{"compound": "Ni2CuAl4", "space_group": "Cm", "method": "EAM (force field)", "remark": "doubtful: it relaxed to a cell whose proportions differ from the given one's by over 8%", "cell volume V [Å³]": 202.3, "number of atoms in the cell": 14}